r2SCAN+rVV10 run on PtGe₂Te₂Se₂ in C2/m finished: elastic constant (C44) = 21.8 GPa, elastic constant (C55) = 20.9 GPa, elastic constant (C66) = 39.2 GPa, elastic constant (C15) = 3.4 GPa, elastic constant (C25) = -11.2 GPa, elastic constant (C35) = 0.6 GPa
r2SCAN+U run on CaMn₂P₄O₁₄ in P1 finished: elastic constant (C11) = 74.2 GPa, elastic constant (C12) = 27.2 GPa, elastic constant (C13) = 29.5 GPa, elastic constant (C22) = 159 GPa, elastic constant (C23) = 26.1 GPa, elastic constant (C33) = 73.3 GPa
r²SCAN run on Sc2Ni2Bi in P4/mbm finished: calculated band gap = 0.0 eV
r²SCAN run on V₅Ge₃ in I4/mcm finished: states at the Fermi level = 0.34 per eV per atom
r2SCAN+rVV10 run on alumohydrocalcite (CaAl₂(CO₃)₂(OH)₄·4H₂O) finished: bulk over shear modulus = 2.28, longitudinal sound speed = 6.20 km/s, transverse sound speed = 3.26 km/s, mean sound speed = 3.65 km/s, Debye temperature = 538 K, minimum lattice thermal conductivity = 1.7 W/(m K)
r2SCAN with HSE06 band edges run on Sr3Ga3SbSi2O14 in P321, Mg on Ga's site (remark: further charges may be stable) finished: zero phonon line (electron capture at charge 0) = 3.78 eV, relaxation energy (electron capture at charge 0) = 1.32 eV, mean phonon energy (electron capture at charge 0) = 57 meV, lower bound on the Huang Rhys factor (electron capture at charge 0) = 23.2, classical barrier to nonradiative capture (electron capture at charge 0) = 1.15 eV, emission peak if radiative (electron capture at charge 0) = 2.46 eV
r²SCAN run on In₃Au₈Ca in R3m finished: interband ε2 (0.5 eV) = 106, interband ε2 (0.75 eV) = 50, interband ε2 (1 eV) = 32, interband ε2 (1.25 eV) = 32, interband ε2 (1.5 eV) = 26, interband ε2 (2 eV) = 15
HSE06 run on LiNbO3-type manganese metastannate finished: sizes of the largest moments within atomic spheres (Mn) = 4.19 μB
r2SCAN+U shifted to the HSE06 gap run on MnNa₄SbO₆ in P1 finished: refractive index at 589 nm (at 41° from c) = 1.76, refractive index at 589 nm (at 54° from c) = 1.87, refractive index at 589 nm (at 27° from b) = 1.95
r²SCAN run on sodium hydrazinidoborane in P2₁/c finished: electron Frohlich coupling = 4.23, electron polaron binding = 187 meV, electron polaron mass = 3.8 m_e, hole Frohlich coupling = 14.0, mean longitudinal polar phonon = 41 meV
r²SCAN run on half-Heusler AlLiGe finished: elastic constant (C11) = 133 GPa, elastic constant (C12) = 27.2 GPa, elastic constant (C44) = 62.9 GPa
r2SCAN+U run on V₂Fe₄SrO₁₂ in R-3 finished: density = 4.58 g/cm³, energy above competing phases = 10 meV/atom
r²SCAN run on Zn₂K₄Rb₂O₅ in C2/m finished: electrons per atom (filled shells, O 2p) = 5.4, band centre from the valence band top (filled shells, O 2p) = -1.24 eV
r2SCAN+rVV10 run on orthorhombic Sb₂S₃(100) on top of orthorhombic BaB₂Se₆(001) finished: work of separation = 0.22 J/m², shortest distance across = 3.47 Å, interface dipole = 0.02 eV
PBEsol+DMFT run on BaLuCuNiO5 in P4mm finished: largest lasting moment of a d shell in the paramagnet = 1.031 μB, largest instantaneous moment of a d shell = 1.527 μB, mass enhancement of the quasiparticles = 3.343
r2SCAN+rVV10 run on a-Al–Ti–O (22.2 at.% Al, 14.8 at.% Ti and 63 at.% O) (remark: a learned potential made the glass) finished: mean Born charge (Al) = 3.06 e, mean Born charge (O) = -2.16 e, mean Born charge (Ti) = 4.54 e